Compound  Space group  System  Theory  Surface formation energy [J m-2]
inverse spinel Mg2SnO4  Imma, No. 74  (211) slab  r2SCAN  1.53
Ca4PNSe  Cmcm  (001) surface, ending in half a plane of Ca over Ca2PNSe  r2SCAN  0.75